At the PBE level, Cs3Cu8Se6 (C2/m) shows a total magnetic moment per atom of 0.00 Bohr magnetons per atom.